| formula | symmetry | method | remark | result |
|---|---|---|---|---|
| monoclinic Sb2OTe2 | C2/m, no. 12 | HSE06 with spin–orbit coupling | - | undoped Seebeck coefficient α at room temperature (scattering rate ∝ DOS) -302 μV K⁻¹; undoped Seebeck coefficient α at 600 K (scattering rate ∝ DOS) -286 μV K⁻¹; undoped Seebeck coefficient α at 900 K (scattering rate ∝ DOS) -258 μV K⁻¹ |
| NbSe2Br2 | P-1 | r²SCAN with spin–orbit coupling | The undoped crystal's own electrons and holes change the coefficient by 10 μV/K or more up to 10¹⁸ per cm³ at 900 K, and the second set's often at heavier doping and lower temperature too. Those values hang on the gap, and on giving electrons and holes the same relaxation time. r2SCAN usually makes a gap too narrow. HSE06 gives these bands a gap of 1.84 eV | undoped Seebeck coefficient α at 600 K (scattering rate ∝ DOS) -442 μV K⁻¹; undoped Seebeck coefficient α at 900 K (scattering rate ∝ DOS) -328 μV K⁻¹ |
| trigonal ordered Mg0.125Cd0.875O | P3m1, no. 156 | r²SCAN with spin–orbit coupling | The undoped crystal's own electrons and holes change the coefficient by 10 μV/K or more up to 10¹⁹ per cm³ at 600 K and up to 10²⁰ at 900 K, and the second set's often at heavier doping and lower temperature too. Those values, of which some even have their sign reversed, hang on the gap, and on giving electrons and holes the same relaxation time. r2SCAN usually makes a gap too narrow. HSE06 gives these bands a gap of 1.45 eV | undoped Seebeck coefficient α at room temperature (scattering rate ∝ DOS) -782 μV K⁻¹; undoped Seebeck coefficient α at 600 K (scattering rate ∝ DOS) -363 μV K⁻¹; undoped Seebeck coefficient α at 900 K (scattering rate ∝ DOS) -228 μV K⁻¹ |
| cubic MoCu2O4 | Fd-3m, no. 227 | r²SCAN with spin–orbit coupling | The undoped crystal's own electrons and holes change the coefficient by 10 μV/K or more up to 10¹⁸ per cm³ at 600 K and up to 10²⁰ at 900 K, and the second set's often at heavier doping and lower temperature too. Those values, of which some even have their sign reversed, hang on the gap, and on giving electrons and holes the same relaxation time. r2SCAN usually makes a gap too narrow. HSE06 gives these bands a gap of 1.94 eV | undoped Seebeck coefficient α at 600 K (scattering rate ∝ DOS) -643 μV K⁻¹; undoped Seebeck coefficient α at 900 K (scattering rate ∝ DOS) -467 μV K⁻¹ |
| hexagonal tungsten disulfide (WS2) | P-6m2, no. 187 | HSE06 with spin–orbit coupling | - | undoped Seebeck coefficient α at 900 K (scattering rate ∝ DOS) 635 μV K⁻¹ |
| NaCl-type scandium phosphide | - | r²SCAN with spin–orbit coupling | The undoped crystal's own electrons and holes change the coefficient by 10 μV/K or more up to 10²¹ per cm³ at 300 K, up to 10²¹ at 600 K and up to 10²¹ at 900 K, and the second set's often at heavier doping and lower temperature too. Those values, of which some even have their sign reversed, hang on the overlap, and on giving electrons and holes the same relaxation time. r2SCAN can close a real gap. HSE06 gives these bands no gap | undoped Seebeck coefficient α at room temperature (scattering rate ∝ DOS) -2 μV K⁻¹; undoped Seebeck coefficient α at 600 K (scattering rate ∝ DOS) -4 μV K⁻¹; undoped Seebeck coefficient α at 900 K (scattering rate ∝ DOS) -6 μV K⁻¹ |
| trigonal ordered Cd0.5Zn0.5Te | P3m1, no. 156 | HSE06 with spin–orbit coupling | - | undoped Seebeck coefficient α at 900 K (scattering rate ∝ DOS) -775 μV K⁻¹ |
| orthorhombic YSeS | Immm, no. 71 | HSE06 with spin–orbit coupling | - | undoped Seebeck coefficient α at 600 K (scattering rate ∝ DOS) -773 μV K⁻¹; undoped Seebeck coefficient α at 900 K (scattering rate ∝ DOS) -619 μV K⁻¹ |
| zinc-blende cadmium oxide | - | r²SCAN with spin–orbit coupling | The undoped crystal's own electrons and holes change the coefficient by 10 μV/K or more up to 10¹⁹ per cm³ at 300 K, up to 10²⁰ at 600 K and up to 10²⁰ at 900 K, and the second set's often at heavier doping and lower temperature too. Those values, of which some even have their sign reversed, hang on the gap, and on giving electrons and holes the same relaxation time. r2SCAN usually makes a gap too narrow. HSE06 gives these bands a gap of 0.97 eV | undoped Seebeck coefficient α at room temperature (scattering rate ∝ DOS) -18 μV K⁻¹; undoped Seebeck coefficient α at 600 K (scattering rate ∝ DOS) -19 μV K⁻¹; undoped Seebeck coefficient α at 900 K (scattering rate ∝ DOS) -23 μV K⁻¹ |
| orthorhombic MgSr2AsP | Cmc21, no. 36 | r²SCAN with spin–orbit coupling | - | undoped Seebeck coefficient α at 900 K (scattering rate ∝ DOS) -657 μV K⁻¹ |
| Sr5Ca3Si4 | Pm | r²SCAN with spin–orbit coupling | The undoped crystal's own electrons and holes change the coefficient by 10 μV/K or more up to 10¹⁸ per cm³ at 600 K and up to 10¹⁹ at 900 K, and the second set's often at heavier doping and lower temperature too. Those values, of which some even have their sign reversed, hang on the gap, and on giving electrons and holes the same relaxation time. r2SCAN usually makes a gap too narrow. HSE06 gives these bands a gap of 0.84 eV | undoped Seebeck coefficient α at 600 K (scattering rate ∝ DOS) -557 μV K⁻¹; undoped Seebeck coefficient α at 900 K (scattering rate ∝ DOS) -368 μV K⁻¹ |
| orthorhombic AuRbTe | Pmma, no. 51 | HSE06 with spin–orbit coupling | - | undoped Seebeck coefficient α at 900 K (scattering rate ∝ DOS) -675 μV K⁻¹ |
| enargite-type copper selenophosphate | - | r²SCAN with spin–orbit coupling | The undoped crystal's own electrons and holes change the coefficient by 10 μV/K or more up to 10¹⁹ per cm³ at 600 K and up to 10²⁰ at 900 K, and the second set's often at heavier doping and lower temperature too. Those values, of which some even have their sign reversed, hang on the gap, and on giving electrons and holes the same relaxation time. r2SCAN usually makes a gap too narrow. HSE06 gives these bands a gap of 1.02 eV | undoped Seebeck coefficient α at room temperature (scattering rate ∝ DOS) -519 μV K⁻¹; undoped Seebeck coefficient α at 600 K (scattering rate ∝ DOS) -262 μV K⁻¹; undoped Seebeck coefficient α at 900 K (scattering rate ∝ DOS) -174 μV K⁻¹ |
| tetragonal La2CaTe4 | I-42d, no. 122 | r²SCAN with spin–orbit coupling | - | undoped Seebeck coefficient α at 900 K (scattering rate ∝ DOS) 164 μV K⁻¹ |
| orthorhombic In2BiS4 | Imma, no. 74 | r²SCAN with spin–orbit coupling | The undoped crystal's own electrons and holes change the coefficient by 10 μV/K or more up to 10²¹ per cm³ at 300 K, up to 10²¹ at 600 K and up to 10²¹ at 900 K, and the second set's often at heavier doping and lower temperature too. Those values, of which some even have their sign reversed, hang on the overlap, and on giving electrons and holes the same relaxation time. r2SCAN can close a real gap. HSE06 gives these bands no gap | undoped Seebeck coefficient α at room temperature (scattering rate ∝ DOS) 14 μV K⁻¹; undoped Seebeck coefficient α at 600 K (scattering rate ∝ DOS) 23 μV K⁻¹; undoped Seebeck coefficient α at 900 K (scattering rate ∝ DOS) 29 μV K⁻¹ |
| monoclinic IrSi3P3 | P21, no. 4 | r²SCAN with spin–orbit coupling | - | undoped Seebeck coefficient α at 900 K (scattering rate ∝ DOS) -628 μV K⁻¹ |